| crystal | space group | method | result |
|---|---|---|---|
| Ru<sub>2</sub>O<sub>5</sub> | C2/m | WC | volume of the conventional unit cell 177.4 Å³; number of atoms in the cell 14 |
| YSi<sub>2</sub>TaO<sub>8</sub> | I-4m2 | MACE-MPA-0 (machine-learned potential) | volume of the conventional unit cell (Z = 2) 274.1 Å³ |
| Sc<sub>2</sub>PdIn<sub>8</sub> | P4/mmm | r2SCAN meta-GGA | volume of the conventional unit cell (Z = 1) 246.2 Å³; volume per atom 22.38 Å³ |
| NaYZr<sub>2</sub>O<sub>6</sub> | Fm-3m | DFT (PBE) | volume of the conventional unit cell 558.4 Å³; number of formula units Z 4; volume per atom 13.96 Å³ |
| SnSi4 | R3m | DFT (PBEsol) | volume of the conventional unit cell (hexagonal axes) 678.8 Å³; number of atoms in the cell 30; volume per atom 22.63 Å³ |
| AuInGa<sub>2</sub> | P4/mmm | r2SCAN meta-GGA | volume of the conventional unit cell 78.76 Å³; number of atoms in the cell 4 |
| SrHgIn<sub>2</sub>Ge | I4mm | HSE06 hybrid DFT | volume of the conventional unit cell (Z = 2) 268.7 Å³ |
| Ta<sub>3</sub>CAs | Cmcm | r2SCAN meta-GGA | volume of the conventional unit cell 293.2 Å³; number of atoms in the cell 20 |
| Al2S3 | R-3c | DFT-LDA | volume of the conventional unit cell (hexagonal axes) 507.1 Å³; number of formula units Z 6 |
| Mg<sub>3</sub>VNi<sub>4</sub> | R-3m | SevenNet-l3i5 (machine-learned potential) | volume of the conventional unit cell (hexagonal axes) 326.1 Å³; number of atoms in the cell 24 |
| ScRu2Sb2 | I4/mmm | OFR2 | volume of the conventional unit cell (10 atoms) 200.9 Å³; volume per atom 20.09 Å³ |
| Cu<sub>2</sub>PbTe<sub>3</sub> | Cm | PET-OMat-S (machine-learned potential) | volume of the conventional unit cell 364.2 Å³; number of atoms in the cell 12 |
| VNiGe | P2<sub>1</sub>/m | PET-OMat-S (machine-learned potential) | volume of the conventional unit cell (Z = 2) 76.77 Å³ |
| Eu3Fe6Ga2 | Im-3m | PBE+U | volume of the conventional unit cell 767.4 Å³; number of formula units Z 4 |
| InGa<sub>3</sub>AlN<sub>5</sub> | Imm2 | PET-OMat-S (machine-learned potential) | volume of the conventional unit cell 246.1 Å³; number of formula units Z 2 |
| Pd7Cu | Fmmm | PET-OMat-S (machine-learned potential) | volume of the conventional unit cell 477.2 Å³; number of formula units Z 4 |
| Zr<sub>2</sub>Cu<sub>2</sub>GeSiSb<sub>2</sub> | P-4m2 | r2SCAN-L | volume of the conventional unit cell (8 atoms) 149.8 Å³ |
| cubic NbWMn2 | Fm-3m, cubic | optB86b-vdW | volume of the conventional unit cell 218.3 Å³; number of atoms in the cell 16; volume per atom 13.64 Å³ |
| Y<sub>3</sub>Si<sub>2</sub>I | P-3m1 | PET-OMat-S (machine-learned potential) | volume of the conventional unit cell (6 atoms) 166.0 Å³; volume per atom 27.67 Å³ |
| MoPt | P4/mmm | r2SCAN meta-GGA | volume of the conventional unit cell (Z = 1) 30.38 Å³ |
| HfZr2SiC4 | P3m1 | HSE06 hybrid DFT | volume of the conventional unit cell 117.6 Å³; number of formula units Z 1 |
| (NH<sub>4</sub>)<sub>2</sub>In<sub>2</sub>B<sub>2</sub>P<sub>4</sub>O<sub>16</sub>(OH)<sub>2</sub> | P-1 | r2SCAN meta-GGA | volume of the conventional unit cell (Z = 1) 374.3 Å³ |
| InAl<sub>3</sub>P<sub>3</sub>N | P3m1 | rVV10 | volume of the conventional unit cell 156.3 Å³; number of atoms in the cell 8 |
| Al<sub>2</sub>Te<sub>3</sub> | Cc | SevenNet-l3i5 (machine-learned potential) | volume of the conventional unit cell 662.1 Å³; number of atoms in the cell 20 |